DFT results

At the r²SCAN level, LiBa2(BO3)F2 (No. 113) shows a conventional cell volume of 252.0 Å³ and a number of formula units Z of 2.

At the r2SCAN+rVV10 level, CsSrBrCl2 (No. 140) shows a volume of the conventional unit cell (20 atoms) of 717.8 Å³.

At the HSE06 level, SrCuAgGeS3Se (No. 1) (remark: doubtful: this method may have relaxed the cell to another structure than the given one) shows a unit-cell volume (Z = 1) of 180.0 Å³.

At the MACE-MPA-0 (machine-learned potential) level, Ca2BiSbO6 (No. 148) shows a unit cell volume (hexagonal axes) of 435.3 Å³, a number of atoms in the cell of 30 and a volume per atom of 14.51 Å³.

According to LDA, NbMoO4 (No. 1) has a cell volume V of 67.53 Å³ and a number of atoms in the cell of 6.

According to r²SCAN, Co3Sn7 (Im-3m) has a cell volume (Z = 4) of 770.4 Å³.

According to PET-MAD-S 1.6 (machine-learned potential), Mg2Pb3GeSn2S8 (No. 12) has a unit-cell volume of 747.1 Å³ and a number of formula units Z of 2.

According to PBE+D3(BJ), GePtS2Se2 (No. 156) has a unit cell volume of 240.8 Å³ and a number of atoms in the cell of 12.

At the PBEsol level, InAlGa2O6 (No. 8) shows a cell volume V of 221.6 Å³ and a number of atoms in the cell of 20.

According to SevenNet-0 (machine-learned potential), D022 NbPd3 (No. 139) has a unit cell volume (Z = 2) of 126.1 Å³.

According to PBEsol, Ca4AuGa3 (No. 25) has a volume of the unit cell (8 atoms) of 200.0 Å³ and a volume per atom of 25.00 Å³.

According to RPBE, zinc-blende indium(III) phosphide has a unit-cell volume (Z = 4) of 217.8 Å³.